[PBEsol+DMFT] ordered Ti0.75Zr0.25 (P-6m2): electronic heat capacity coefficient = 2.376 mJ/(mol K²)
[PBEsol+DMFT] ZrNbAlC (P-3m1): electronic heat capacity coefficient = 3.576 mJ/(mol K²)
[r2SCAN meta-GGA] NiPd12Bi3 (P4/mmm): energy above the hull (EAH) = 30 meV/atom, cohesive energy (E_coh) = 3.96 eV per atom, DOS at the Fermi level = 0.44 per eV per atom, bare linear specific-heat coefficient γb = 16.6 mJ/(mol K²), ρ = 12.36 g/cc, heat of formation with spin-orbit effects included = -0.125 eV per atom
[r2SCAN meta-GGA] La2NiCu3Sb4 (P-4m2): energy above the hull (EAH) = 86 meV/atom, cohesive energy (E_coh) = 4.05 eV per atom, DOS at the Fermi level = 0.24 per eV per atom, bare linear specific-heat coefficient γb = 5.7 mJ/(mol K²), ρ = 7.84 g/cc, heat of formation with spin-orbit effects included = -0.607 eV per atom
[PBEsol+DMFT] Ti3IrCo2 (P-3m1), +1% uniaxial strain along [1-100]: electronic heat capacity coefficient = 38.502 mJ/(mol K²)
[r2SCAN meta-GGA] Ca2InSi (Amm2): energy above the hull (EAH) = 43 meV/atom, cohesive energy (E_coh) = 3.36 eV per atom, DOS at the Fermi level = 0.24 per eV per atom, bare linear specific-heat coefficient γb = 2.24 mJ/(mol K²), ρ = 3.37 g/cc
[r2SCAN+rVV10, quasi-harmonic to first order, at constant pressure, with the electrons' part, if any] ordered In0.2Al0.8P (I-4): Cp(300 K) from r2SCAN = 41.8 J/(mol K)
[PBEsol+DMFT] TiTaRe4 (F-43m): electronic heat capacity coefficient = 19.926 mJ/(mol K²)